Calculated properties

Calculations on 3R-CaSi2 (R-3m) (+2.4% uniaxial strain along [11-20]) with PBE+D3(BJ) yield a density of states N(E) averaged over approximately EF ± 0.2 eV of 0.233 states/eV per atom, a Fermi velocity averaged over the Fermi surface of 4.177 10⁵ m/s, an isotropically averaged Drude plasma energy of 2.407 eV, a direction-averaged ρλ of 41.95 10⁻¹⁶ Ω m², a strain energy of 4.217 meV per atom and a uniaxial stress (tension positive) of 2.623 GPa.
With r²SCAN, we obtain for Mg2Ru2Ge (P4/mbm) (remark: the magnetic order is undecided) a total magnetic moment per atom of 0.12 μB/atom.
Measurements on BeF2 (amorphous) find a Poisson's ratio of 0.147 (298 K) and a Debye temperature of 390 K (low-temperature limit). With PBEsol, we obtain for α-quartz beryllium fluoride an elastic stiffness c33 of 46.59 GPa, an elastic stiffness c44 of 28.59 GPa, a Poisson's ratio from the Hill-averaged bulk and shear moduli of 0.021, a longitudinal sound velocity vl (polycrystalline) of 4.432 km s⁻¹, a polycrystalline shear wave velocity of 3.099 km s⁻¹ and a Debye temperature (elastic) of 444.0 K.
With r²SCAN, we obtain for V2Fe4AlSi (R-3m) a theoretical density of 7.06 g/cm3, an E_coh of 4.82 eV/atom and a density of states at the Fermi level of 0.63 per eV per atom.
Experiment gives LiSmO2 (δ, P21/c) a density of 6.64 g/cm³ (powder, from unit cell). With r²SCAN, we obtain for LiSmO2 (Pnma) a theoretical density of 6.61 g/cm3.
With G0W0 from r2SCAN, before the exciton, we obtain for CsAuS (Cmcm) a one-shot GW bandgap before subtracting the exciton binding energy of 3.41 eV.
With r²SCAN, we obtain for Ge2C (I41/amd) a theoretical density of 5.72 g/cm3, an energy relative to the most stable decomposition products of 627 meV per atom, an E_coh of 4.50 eV/atom and a density of states at the Fermi level of 0.09 per eV per atom.
Calculations on KTcO(PO4) (P4122) with r²SCAN yield a total magnetic moment per atom of 0.00 μB/atom.